{"formula": "NbOFBr2", "sg": "C2", "xc": "rVV10", "bulk modulus K [GPa]": 18}
{"formula": "CrZrO4", "sg": "C2/c", "xc": "r2SCAN+U", "largest atomic magnetic moment [Bohr magnetons]": 1.63, "saturation magnetization [T]": 0.00, "magnetic energy difference ΔE = E_other − E_FM (lowest-energy other order) [meV per magnetic atom]": -1}
{"formula": "SrMnS2 (101)", "sg": "Pnma", "xc": "r2SCAN+rVV10", "specific surface energy [J/m²]": 0.65}
{"formula": "antimony trisulfide (Sb2S3)", "sg": "R-3m", "xc": "r2SCAN+rVV10", "E_form [eV per atom]": -0.24, "experiment": "Sb2S3 (amorphous, orange): formation enthalpy = -151 kJ/mol, or -0.313 eV/atom"}
{"formula": "La3MgNi8", "sg": "R3m", "xc": "r²SCAN", "5d-projected electron count per La site in the occupied bands": 2.7, "centroid of the occupied La 5d PDOS (E_F = 0) [eV]": -2.80, "4f-projected electron count per La site in the occupied bands": 0.3, "centroid of the occupied La 4f PDOS (E_F = 0) [eV]": -1.85, "3d-projected electron count per Ni site in the occupied bands": 8.9, "centroid of the occupied Ni 3d PDOS (E_F = 0) [eV]": -1.83}
{"formula": "CsRbCa2Sb2", "sg": "P4mm", "xc": "MACE-MPA-0 (machine-learned potential)", "Hill-averaged shear modulus G_H [GPa]": 10.46, "VRH Young's modulus [GPa]": 26.53, "elastic stiffness constant C11 [GPa]": 37.11, "elastic stiffness constant C12 [GPa]": 7.86, "elastic stiffness constant C13 [GPa]": 13.31, "elastic stiffness constant C33 [GPa]": 28.40}
{"formula": "BaFeSi4O10", "sg": "P21212", "xc": "r2SCAN+U", "average net Bader charge per Ba atom [e]": 1.69, "average net Bader charge per Fe atom [e]": 1.47, "average net Bader charge per Si atom [e]": 3.35, "average net Bader charge per O atom [e]": -1.65}
{"formula": "SrCaPtAl", "sg": "R3m", "xc": "r2SCAN+rVV10", "bandwidth of hyperbolic dispersion [eV]": 0.00, "average interband contribution to Im(ε) in the 800–2500 nm range": 21}